Task: estimate the r2SCAN result for Zr78P22 glass (at.%) (remark: a learned potential made the glass).
Answer: phonon entropy at 300 K 4.02 k_B per atom and zero-point vibrational energy (ZPVE) 32.4 meV per atom